DFT results

[scattering in proportion to the density of states in r2SCAN with spin-orbit coupling] CsInBiSb (C2/m, no. 12), temperature: 300: undoped Seebeck coefficient at room temperature (scattering rate proportional to the DOS) = -47 μV K⁻¹